DFT results

r²SCAN+rVV10 predicts that PbBiO2F in P3m1 has a layer strain when freed of 0.0 %, a layer spacing in the crystal of 6.12 Å and a shortest contact between layers of 2.94 Å.